Q: What does r2SCAN+rVV10 give for CsOH (space group P21/m)?
A: The theoretical smallest direct gap is 4.26 eV.

Task: estimate the r2SCAN+rVV10 result for melt-quenched amorphous Si-Ge-O (cation ratio Si:Ge = 85:15) (remark: a learned potential made the glass; the cells have voids; this method failed its lab check; its conductivities tend to be low).
Answer: thermal conductivity at 100 K from Allen-Feldman theory 0.449 W m⁻¹ K⁻¹, thermal conductivity at 150 K from Allen-Feldman theory 0.610 W m⁻¹ K⁻¹, thermal conductivity at 200 K from Allen-Feldman theory 0.717 W m⁻¹ K⁻¹, thermal conductivity at 250 K from Allen-Feldman theory 0.794 W m⁻¹ K⁻¹, thermal conductivity at 400 K from Allen-Feldman theory 0.930 W m⁻¹ K⁻¹ and thermal conductivity at 500 K from Allen-Feldman theory 0.980 W m⁻¹ K⁻¹

Q: What does r2SCAN+rVV10 give for amorphous Y39Hf31Zr30 oxynitride with 29% N (remark: a learned potential made the glass)?
A: The optical dielectric constant is 5.12 and the ε_static is 23.4.

Q: What does r2SCAN shifted to the HSE06 gap give for Li₃Cr₂NpS₆ (space group C2/m)?
A: The theoretical onset energy in excess of the band gap E_g is 0.07 eV, the optical absorption edge at 10 μm⁻¹ (direct transitions only) is 1.86 eV, the direct absorption coefficient at 589 nm is 25 per μm and the photovoltaic efficiency limit of a 0.5 μm film from direct optical transitions is 28.3 %.